Calculated properties

tetragonal MnPd5Si (P4/mmm, tetragonal) / TPSS / unit cell volume 104.5 Å³ / number of formula units Z 1
CrAl (Pm-3m) / OFR2 (remark: not the ground state) / conventional cell volume 27.29 Å³ / number of formula units Z 1
rhombohedral La3Pt7Pd2 (R-3m, rhombohedral) / DFT-r2SCAN / unit cell volume (hexagonal axes) 694.5 Å³ / number of formula units Z 3
hexagonal PdVS2 (P-6m2, hexagonal) / DFT-r2SCAN / volume of the conventional unit cell (Z = 1) 63.68 Å³
trigonal Sn4ZrS5Se5 (P3m1, trigonal) / r2SCAN+D3(BJ) / unit cell volume (Z = 1) 367.5 Å³
tetragonal HfZrAg (I4mm, tetragonal) / DFT-PBEsol / volume of the conventional unit cell (Z = 2) 121.5 Å³
tetragonal TiMnPtZn (I-4m2, tetragonal) / MACE-MPA-0 (machine-learned potential) (remark: doubtful) / volume of the conventional unit cell 117.1 Å³ / number of atoms in the cell 8
orthorhombic VPd2Zn (Fmmm, orthorhombic) / DFT-r2SCAN / unit cell volume 229.5 Å³ / number of formula units Z 4
monoclinic cadmium indium selenide (C2, monoclinic) / MACE-MPA-0 (machine-learned potential) / unit cell volume 428.5 Å³ / number of formula units Z 2
orthorhombic CuGeAsTe (Pmn21, orthorhombic) / r2SCAN+rVV10 / volume of the unit cell (8 atoms) 192.2 Å³ / volume per atom 24.03 Å³
NiZnAl4 (P4/nbm) / DFT-r2SCAN / volume of the unit cell (12 atoms) 175.0 Å³ / volume per atom 14.58 Å³
monoclinic Nb20Co3Pt6Al (P2/m, monoclinic) / DFT-r2SCAN / unit-cell volume 496.5 Å³ / number of formula units Z 1
Ru (Cmcm) / MACE-MPA-0 (machine-learned potential) / volume of the unit cell 55.46 Å³ / number of atoms in the cell 4
cubic perovskite barium manganese trioxide / DFT-PBE / cell volume V 60.48 Å³ / number of atoms in the cell 5 / volume per atom 12.10 Å³
tetragonal CoBe3 (I4/mmm, tetragonal) / DFT-r2SCAN / unit-cell volume 66.64 Å³ / number of formula units Z 2
Sc3InSe6 (R3) / DFT-HSE06 / volume of the conventional unit cell (hexagonal axes, 30 atoms) 738.3 Å³
triclinic Co4As2P2SeS3 (P1, triclinic) / DFT-r2SCAN / volume of the unit cell 169.2 Å³ / number of formula units Z 1 / volume per atom 14.10 Å³
rhombohedral Sc4NiCu2Ga (R-3m, rhombohedral) / DFT-r2SCAN / cell volume (hexagonal axes, Z = 3) 408.7 Å³
trigonal Cd7ZnSe8 (P3m1, trigonal) / DFT-PBE / unit cell volume 468.5 Å³ / number of formula units Z 1 / volume per atom 29.28 Å³
Cu2InAlSeS3 (P1) / DFT-r2SCAN / cell volume V 164.1 Å³ / number of formula units Z 1
K3NaMo2O8 (P-3m1) / DFT-HSE06 / unit cell volume 245.7 Å³ / number of atoms in the cell 14 / volume per atom 17.55 Å³
hexagonal Ru3Ni3GeSi2 (P-62m, hexagonal) / OFR2 / unit cell volume (9 atoms) 108.6 Å³ / volume per atom 12.07 Å³
orthorhombic Zr3FeN (Cmcm, orthorhombic) / DFT-r2SCAN / unit cell volume (20 atoms) 328.0 Å³
triclinic C52H46O4 (P-1, triclinic) / HSE06+D3 / unit cell volume (102 atoms) 942.7 Å³
orthorhombic Y5Fe4Si6 (Immm, orthorhombic) / DFT-PBE / unit cell volume (30 atoms) 539.7 Å³
W2Ta2S7Se (P3m1) / rVV10 / unit cell volume 236.0 Å³ / number of formula units Z 1 / volume per atom 19.67 Å³
rhombohedral HfSiF8 (R-3m, rhombohedral) / r2SCAN+rVV10 / cell volume (hexagonal axes) 317.4 Å³ / number of formula units Z 3
orthorhombic RbY2H7 (Cmmm, orthorhombic) / DFT-PBE / conventional cell volume (Z = 2) 329.4 Å³
orthorhombic V2TaNbC4 (Pmmm, orthorhombic) / DFT-PBEsol / cell volume (8 atoms) 80.07 Å³
tetragonal Ti9GaAl2 (P4/mmm, tetragonal) / DFT-r2SCAN / unit cell volume (Z = 1) 197.0 Å³
tetragonal Ti2SnAsTe2 (P-4m2, tetragonal) / DFT (LDA) / unit-cell volume (Z = 1) 120.5 Å³
monoclinic SnGeSb4Te8 (P2/m, monoclinic) / DFT-r2SCAN / volume of the unit cell 430.3 Å³ / number of atoms in the cell 14